DFT-LDA predicts that Pb5GeSn4 [R3m] has a volume of the unit cell (hexagonal axes) of 1085 Å³ and a number of atoms in the cell of 30. PET-OMAD-S (machine-learned potential) gives Hg4SeTe3 [R3m, rhombohedral] a volume of the unit cell (hexagonal axes) of 796.1 Å³, a number of formula units Z of 3 and a volume per atom of 33.17 Å³. r2SCAN+rVV10 gives TlPbI3 [Cmcm, orthorhombic] a volume of the unit cell of 812.4 Å³ and a number of atoms in the cell of 20. r2SCAN meta-GGA predicts that La2Pd2Al [Immm, orthorhombic] has a volume of the unit cell (Z = 2) of 232.7 Å³. rVV10 gives W2ReS6 [P-6m2, hexagonal] a volume of the unit cell of 171.4 Å³ and a number of formula units Z of 1. PET-MAD-S 1.6+D3(BJ) (machine-learned potential) gives C26H12S8 [P-1, triclinic] a volume of the unit cell (92 atoms) of 1180 Å³. PET-OMAD-S (machine-learned potential) gives Sc2YAlO6 [R-3, rhombohedral] a volume of the unit cell (hexagonal axes, 30 atoms) of 349.8 Å³ and a volume per atom of 11.66 Å³. r2SCAN meta-GGA gives Ag2PdAl3 [P3m1, trigonal] a volume of the unit cell of 96.16 Å³ and a number of atoms in the cell of 6. r2SCAN meta-GGA gives ScHf3C4 [Pm-3m, cubic] a volume of the unit cell (8 atoms) of 100.0 Å³. r2SCAN meta-GGA predicts that Ti5Al2Sn [Fmmm, orthorhombic] has a volume of the unit cell (Z = 8) of 1118 Å³ and a volume per atom of 17.47 Å³. r2SCAN meta-GGA gives Hf2Ta2Rh [I4/mmm, tetragonal] a volume of the unit cell (10 atoms) of 183.1 Å³ and a volume per atom of 18.31 Å³. MACE-MPA-0+D3(BJ) (machine-learned potential) gives zinc-blende InSb [F-43m, cubic] a volume of the unit cell of 278.0 Å³, a number of formula units Z of 4 and a volume per atom of 34.75 Å³. rVV10 predicts that YOBr [R-3m, rhombohedral] has a volume of the unit cell (hexagonal axes) of 382.8 Å³ and a number of formula units Z of 6. r2SCAN meta-GGA predicts that NaAg2AsO4 [I-42m] has a volume of the unit cell (16 atoms) of 240.6 Å³. r2SCAN meta-GGA predicts that PtSe [P4_2/mmc, tetragonal] has a volume of the unit cell of 86.60 Å³, a number of atoms in the cell of 4 and a volume per atom of 21.65 Å³. PBE+D4 gives Ga3AlAs2Bi2 [Cm] a volume of the unit cell of 436.8 Å³ and a number of atoms in the cell of 16.